DFT results

## BeZnGe2As4 (I-4), (001) surface, ending in half a plane of ZnGe over 2 As, from the bulk band edges
HSE results
surface EA: 3.27 eV

## LiGa(BO₃)(OH)·H₂O (#9)
HSE results
calculated minimum direct band gap: 6.71 eV
calculated fundamental gap including spin–orbit effects: 6.48 eV

## LaCu2InO4 (P-3m1), +1.5% biaxial strain in the (0001) plane
HSE results
remark: without LO-TO splitting
ω_max(Γ): 707 1/cm

## LaCo2B2 (I4/mmm)
r²SCAN results
largest phonon frequency in the Brillouin zone: 641 1/cm
⟨ωph⟩: 336 1/cm
first-moment Debye temperature: 644 K
maximum phonon gap width Δω_max: 110 1/cm
zero-point energy: 62.4 meV/atom
specific heat capacity at constant volume cV (T = 298 K): 0.350 J g⁻¹ K⁻¹